Task: estimate the PBE+D3(BJ) result for Hg<sub>2</sub>SbBr in R3m.
Answer: volume of the conventional unit cell (hexagonal axes, Z = 3) 426.8 Å³

Q: What does DFT (r2SCAN) give for Y<sub>6</sub>NiSi<sub>2</sub>S<sub>14</sub> in P3?
A: The unit cell volume is 473.3 Å³ and the number of atoms in the cell is 23.